Formula & Symmetry & System & Theory & Remark & Result & experimental value \\
\hline
Ag$_{4}$CdS$_{7}$Si$_{2}$ & Cc & point defect P$_\text{Si}$, crystallographic site 4a located at 0.14, 0.19, 0.72 & DFT-HSE06 & further charges may be stable & E(-/+) - E$_{VBM}$ 1.42 eV; E$_{CBM}$ - E(-/+) 0.96 eV & - \\
Ba$_{2}$O$_{6}$SnTi & Fm$\bar{3}$m & point defect K$_\text{Ba}$ & r2SCAN with HSE06 band edges & further charges may be stable & E(-/0) - E$_{VBM}$ 0.46 eV; E$_{CBM}$ - E(-/0) 4.02 eV & - \\
AlGa$_{2}$Sc$_{8}$ & Immm & - & DFT-r2SCAN & - & magnetic moment per atom 0.0 μ_B/atom & - \\
MgO$_{6}$Sn$_{4}$Zn & - & point defect Mg$_\text{Sn}$ (q = 0) (site 3 of 4) in a sheet, 36-atom simulation cell & HSE03 & - & calculated largest spacing between adjacent energy levels near the Fermi level 3.038 eV; calculated electronic gap between occupied and empty levels 3.038 eV & - \\
P-4m2 InGaP2(112) [zincblende (110)] on I-42d CuInS2(110), fit 2 & - & - & r2SCAN+rVV10 & - & work of separation W$_{sep}$ 1.55 J m⁻²; shortest interatomic distance across the interface 2.23 angstrom; interface dipole potential step -0.14 eV & - \\
GaLaO$_{2}$S & P4mm & - & HSE06+D3 & - & calculated band gap E$_{g}$ 2.6 eV & - \\
orthorhombic beryllium silicon nitride & Pna2$_{1}$ & point defect O$_\text{N}$, crystallographic site 4a located at 0.08, 0.13, 0.38 & DFT-HSE06 & - & E(-/+) - E$_{VBM}$ 5.15 eV; E$_{CBM}$ - E(-/+) 1.35 eV & - \\
NaTi(CN2)2 & R-3m & - & PBEsol+DMFT at 600 K with a fixed double counting & - & magnetic-ion contribution to the states at the poorer edge of the DMFT gap (0 if there is no gap or a wide band sets it) 0.00 % & - \\
O$_{8}$SnSrV$_{2}$ & C2/c & point defect H$_\text{i}$ & r2SCAN with HSE06 band edges & - & 0–0 transition energy for hole capture starting from charge state 0 3.59 eV; relaxation energy for hole capture in charge state 0 0.96 eV; mean phonon energy E$_{ph}$ for capture of a hole by the 0 charge state 93 meV; lower bound on the HR factor for hole capture at charge 0 10.4; classical hole capture barrier from the configuration coordinate diagram (initial charge 0) 1.80 eV; PL peak position for radiative hole capture by the 0 charge state 2.63 eV & - \\
tetragonal AsFeMn & - & - & DFT-r2SCAN & - & mean Bader atomic volume of manganese 12.0 Å^3; mean Bader atomic volume of iron 11.6 Å^3; mean Bader atomic volume of arsenic 20.3 Å^3 & - \\
PbPo & Fm-3m & - & r2SCAN+rVV10 & - & energy above the ground-state hull 0.0 meV per atom; cohesive energy 3.11 eV per atom; theoretical density 9.54 g/cm^3; formation energy E$_{f}$ calculated with spin–orbit coupling (SOC) -0.203 eV per atom & density = 9.6 g/cm³ (halite) \\
SrZnGa & P63/mmc & - & DFT-r2SCAN & - & unit cell dimension a 4.491 angstrom; c-axis lattice parameter 8.584 angstrom; theoretical density 4.934 g/cm^3; mean nearest-neighbour distance 2.850 angstrom & - \\
BaC$_{4}$Ca$_{3}$O$_{12}$ & R32 & - & DFT-r2SCAN & - & energy above the ground-state hull 21 meV per atom; cohesive energy 6.06 eV per atom; theoretical density 3.06 g/cm^3 & - \\
scandium borate (ScBO$_{3}$) & Cmcm & (110)-oriented surface & DFT-r2SCAN & - & E$_{surf}$ 0.8 J m⁻² & - \\
CN$_{4}$Si$_{2}$ & Aea2 & point defect Ti$_\text{i}$ & r2SCAN with HSE06 band edges & - & number of unpaired electrons in the +3 charge state 1; number of unpaired electrons in the +2 charge state 2; number of unpaired electrons in the +1 charge state 1; number of unpaired electrons in the 0 charge state 0.00; number of unpaired electrons in the -1 charge state 1; number of unpaired electrons in the -2 charge state 0.00 & - \\
CuLaSn(0001) slab & P6$_{3}$/mmc & top layer half a plane of La, then CuSn & DFT-r2SCAN & - & E$_{surf}$ 1.2 J m⁻² & - \\
BaCl$_{4}$Co & I4$_{1}$/amd & - & r2SCAN+U+rVV10 & - & energy above the ground-state hull 65 meV per atom; theoretical density 2.98 g/cm^3 & - \\
Cr2ZnC & P63/mmc & - & DFT-r2SCAN & - & Cr 3d orbital occupancy per atom 5.2; occupied Cr 3d band centre relative to E$_{F}$ -2.53 eV; Zn 3d orbital occupancy per atom 10; occupied Zn 3d band centre relative to E$_{F}$ -7.24 eV; C 2p orbital occupancy per atom 3.3; occupied C 2p band centre relative to E$_{F}$ -4.92 eV & - \\
Br$_{5}$CsSn$_{2}$ & I4/mcm & - & r2SCAN+rVV10 & - & energy above the ground-state hull 0.0 meV per atom; cohesive energy 3.07 eV per atom; theoretical density 4.73 g/cm^3; formation energy E$_{f}$ calculated with spin–orbit coupling (SOC) -1.171 eV per atom & - \\
Ba2BiS3 & Immm & - & r2SCAN+rVV10 & - & mean Bader atomic volume of barium 27.2 Å^3; mean Bader atomic volume of bismuth 29.4 Å^3; mean Bader atomic volume of sulfur 32.0 Å^3 & - \\
rocksaline MgN$_{2}$W & - & (0001) plane strained biaxially by +2%, remaining dimensions unchanged & DFT-HSE06 & - & calculated band gap E$_{g}$ 1.2 eV & - \\
Ge$_{2}$Se$_{6}$Si & C2/c & point defect Ga$_\text{Ge}$ & the study of a defect (r2SCAN+rVV10, against HSE06's band edges, with one trapped carrier's self-interaction removed) & - & defect formation energy for a midgap Fermi level, minimized over the allowed atomic chemical potentials 0.12 eV & - \\
Zr2FeNiSb2 & R3m & at 600 K & DFT-r2SCAN & - & κ$_{L}$ along a 7.7 W m⁻¹ K⁻¹; b-axis lattice thermal conductivity 7.7 W m⁻¹ K⁻¹; lattice part of the thermal conductivity along c 7.9 W m⁻¹ K⁻¹ & - \\
CaFeGe$_{2}$Ir(100) slab & I$\bar{4}$m2 & 4.1 Å thick & SOGGA & - & calculated band gap E$_{g}$ 0.0 eV & - \\